DFT results

According to DFT-r2SCAN, GdTa7O19 (space group P-6c2) has an a-axis CTE at 300 K of 8.8 10⁻⁶/K, an αb (300 K) of 8.8 10⁻⁶/K and an αc(300 K) of -0.2 10⁻⁶/K.
According to r2SCAN+rVV10, chalcopyrite In₀.₅Al₀.₅As (space group #122) has an a-axis CTE at 300 K of 5.2 10⁻⁶/K, an αb (300 K) of 5.2 10⁻⁶/K and an αc(300 K) of 4.1 10⁻⁶/K.
At the DFT-r2SCAN level, WC-type molybdenum mononitride (space group #187) shows an a-axis CTE at 300 K of 6.2 10⁻⁶/K, an αb (300 K) of 6.2 10⁻⁶/K and an αc(300 K) of 11.0 10⁻⁶/K.
According to DFT-r2SCAN, hexagonal SnRhSm (space group #189) has an a-axis CTE at 300 K of 23.0 10⁻⁶/K, an αb (300 K) of 23.0 10⁻⁶/K and an αc(300 K) of -11.9 10⁻⁶/K.
According to DFT-r2SCAN, low-temperature Ir₂LaSi₂ has an a-axis CTE at 300 K of 5.7 10⁻⁶/K, an αb (300 K) of 5.7 10⁻⁶/K and an αc(300 K) of 11.1 10⁻⁶/K.
At the DFT-r2SCAN level, tetragonal Cu₃AsS₄ shows an a-axis CTE at 300 K of 13.3 10⁻⁶/K, an αb (300 K) of 13.3 10⁻⁶/K and an αc(300 K) of 11.1 10⁻⁶/K. Experiment gives Cu3AsS4 (enargite, Pmn21) a linear thermal expansion coefficient of 3.2 10⁻⁶/K (300 K). Experiment gives Cu3AsS4 (phase not stated) a linear thermal expansion coefficient of 3.2 10⁻⁶/K (300 K).
According to DFT-r2SCAN, rhombohedral CaAl₂O₇B₂ (space group #167) has an a-axis CTE at 300 K of -0.6 10⁻⁶/K, an αb (300 K) of -0.6 10⁻⁶/K and an αc(300 K) of 1.2 10⁻⁶/K.
At the r2SCAN+rVV10 level, hexagonal PtSrSb (space group #187) shows an a-axis CTE at 300 K of 5.7 10⁻⁶/K, an αb (300 K) of 5.7 10⁻⁶/K and an αc(300 K) of 25.0 10⁻⁶/K.